First-principles data

| crystal | space group | functional | volume of the conventional unit cell (hexagonal axes) [Å³] | number of atoms in the cell | volume per atom [Å³] |
|---|---|---|---|---|---|
| Sm4Mg3Al | R-3m | DFT (r2SCAN) | 659.3 | 24 | 27.47 |